Task: estimate the a calculation of effective masses (r2SCAN on HSE06's structure, without spin-orbit coupling) result for Ga2(SeO4)3 in R-3.
Answer: abs(E_c↑ − E_c↓) 0.00 eV, energy separation to the next conduction band at the CBM 1.97 eV, minimum splitting between the top two valence bands near the VBM 0.00 eV, hole effective mass in the lightest direction 8.29 m_e, maximum eigenvalue of the hole effective-mass tensor 17.02 m_e and abs(E_v↑ − E_v↓) 0.00 eV